Computed values

Crystal  Method  Remark  Result
P-6m2 WN(10-12) on I-4 ZnAl2Se4(100)  r²SCAN+rVV10  this method failed a lab check: work of separation  interfacial work of separation 1.77 J/m^2
Co(0001) bonded to MgF2(101)  r²SCAN+rVV10  this method failed a lab check: a work of adhesion's change between two substrates  interfacial work of separation 0.54 J/m^2; work of adhesion (capped at twice the metal surface energy) 0.54 J/m^2; angle of contact 142 deg